Simulation summary

Task: estimate the r2SCAN meta-GGA result for skutterudite Fe4LaAs12.
Answer: magnetic moment 0.95 μB/formula unit

Task: estimate the r2SCAN meta-GGA result for Na2PbNpS4 (P2/m).
Answer: magnetic moment 0.00 μB/formula unit

Q: What does r2SCAN meta-GGA give for RhCaSrBa2 (P4/mmm)?
A: The magnetic moment is 0.70 μB/formula unit.

Q: What does r2SCAN meta-GGA give for Zn4CdCuO6 (Cm) (remark: another spin order may be lower)?
A: The magnetic moment is 1.00 μB/formula unit.

Q: What does r2SCAN+rVV10 give for SnLi4S4 (I-42m)?
A: The magnetic moment is 0.00 μB/formula unit.

Q: What does r2SCAN+rVV10 give for Bi4Te3Se3 (P-3m1)?
A: The magnetic moment is 0.00 μB/formula unit.

Q: What does r2SCAN meta-GGA give for ThSb (Fm-3m)?
A: The magnetic moment is 0.00 μB/formula unit.

Q: What does r2SCAN meta-GGA give for W3CrTc8Si4 (Pm-3m)?
A: The magnetic moment is 0.00 μB/formula unit.

Q: What does DFT (PBEsol) give for MgCoO2 (P3m1) (remark: not the ground state)?
A: The magnetic moment is 2.96 μB/formula unit.

Task: estimate the DFT (PBEsol) result for Pd3Co3Fe2 (P4mm) (remark: another spin order may be lower).
Answer: magnetic moment 11.78 μB/formula unit

Task: estimate the r2SCAN meta-GGA result for Li3Ga3SiTe4S4 (P-4).
Answer: magnetic moment 0.00 μB/formula unit

Q: What does r2SCAN meta-GGA give for Cu3Y7Te12 (P1)?
A: The magnetic moment is 0.00 μB/formula unit.